orthorhombic Co2PdCu3Sn2 (Fmmm)
functional: PBEsol+DMFT
electronic heat capacity coefficient γ: 26.872 mJ/(mol K²)

cubic ZrIrCo4 (F-43m), +0.5% uniaxial strain parallel to [001]
functional: PBEsol+DMFT
electronic heat capacity coefficient γ: 95.10 mJ/(mol K²)

monoclinic VPd6Au2 (C2/m)
functional: PBEsol+DMFT
electronic heat capacity coefficient γ: 44.658 mJ/(mol K²)

tetragonal PdCo2Ge2 (P4/mbm)
functional: PBEsol+DMFT
electronic heat capacity coefficient γ: 10.180 mJ/(mol K²)

CaCo2As2 (P4/nmm)
functional: PBEsol+DMFT
electronic heat capacity coefficient γ: 12.355 mJ/(mol K²)

VSn3S7Se (P3m1), -1% biaxial strain in the (0001) plane
functional: PBEsol+DMFT
electronic heat capacity coefficient γ: 67.19 mJ/(mol K²)

V2MoTiN4 (P-6m2), on the lattice of V2MoCrN4
functional: PBEsol+DMFT
electronic heat capacity coefficient γ: 14.824 mJ/(mol K²)

cubic RhCo3C (Pm-3m)
functional: PBEsol+DMFT
electronic heat capacity coefficient γ: 31.335 mJ/(mol K²)

cubic HfCo2Ga (Fm-3m)
functional: PBEsol+DMFT
electronic heat capacity coefficient γ: 25.548 mJ/(mol K²)

tetragonal Hf4RhZn (P4/mmm)
functional: PBEsol+DMFT
electronic heat capacity coefficient γ: 8.700 mJ/(mol K²)

CoPtNi2 (P4mm)
functional: PBEsol+DMFT
electronic heat capacity coefficient γ: 76.96 mJ/(mol K²)

trigonal YTiZr (P3m1)
functional: PBEsol+DMFT
electronic heat capacity coefficient γ: 12.822 mJ/(mol K²)